Simulation summary

Be2ThF8 (I-4m2) by r2SCAN meta-GGA => total moment μ_tot 0.00 μB per formula unit
Ba3CoO9Ta2 (P-3m1) by r2SCAN+U (remark: the magnetic order is undecided) => total moment μ_tot 0.00 μB per formula unit
GaNi8 (I4/mmm) by r2SCAN meta-GGA => total moment μ_tot 4.25 μB per formula unit
Ga2La3O24Sr5V6 (Cm) by DFT (PBEsol) => total moment μ_tot 6.99 μB per formula unit